DFT results

Task: estimate the r2SCAN meta-GGA result for GdPd (Cmcm).
Answer: Pd NQCC (absolute value) 76.2 MHz and highest NQR transition frequency for Pd 20.9 MHz

Q: What does r²SCAN+rVV10 give for La2ThSe5 (Pnma)?
A: The Th NQCC (absolute value) is 1101 MHz and the highest NQR transition frequency for Th is 322 MHz.